BaHgGe2O6 [C2/c]
functional: r2SCAN meta-GGA
unit cell volume: 640.4 Å³
number of atoms in the cell: 40

RbFeMo2O8 (rubidium iron molybdate) [P-3m1]
functional: HSEsol
unit cell volume: 206.6 Å³
number of formula units Z: 1

Ca6Sb3Br2Cl [P31m]
functional: r2SCAN meta-GGA
unit cell volume (Z = 1): 427.9 Å³

Pb2ErSbO6 [Fm-3m]
functional: DFT (PBEsol)
unit cell volume (Z = 4): 570.8 Å³

La2Ru3Ge5 [Ibam]
functional: r2SCAN meta-GGA
unit cell volume (Z = 4): 746.8 Å³
volume per atom: 18.67 Å³

CsCl-type lithium auride [Pm-3m]
functional: DFT (PBEsol)
remark: doubtful
unit cell volume (2 atoms): 28.62 Å³

CsSrBr3 [Pnma]
functional: DFT-LDA
unit cell volume: 730.8 Å³
number of atoms in the cell: 20

MnNi4O5 [R-3m]
functional: HSE06 hybrid DFT
unit cell volume (hexagonal axes): 282.3 Å³
number of atoms in the cell: 30

C26H18N4Ni [Cmc21]
functional: rVV10
unit cell volume: 1802 Å³
number of formula units Z: 4

Ag3GeS4 [Pmn21]
functional: PET-MAD-S 1.6 (machine-learned potential)
unit cell volume (16 atoms): 358.8 Å³
volume per atom: 22.43 Å³

TiCrCuS4 [P2]
functional: r2SCAN meta-GGA
unit cell volume: 242.1 Å³
number of atoms in the cell: 14
volume per atom: 17.29 Å³

Cs2P2S6 [Immm]
functional: r²SCAN+rVV10
unit cell volume: 588.0 Å³
number of atoms in the cell: 20